Calculated properties

r²SCAN gives orthorhombic LaYO3 (at a pressure of 6 GPa) a maximum first-shell bond length around lanthanum of 2.766 Å and a ΔV/V0 of -3.781 %.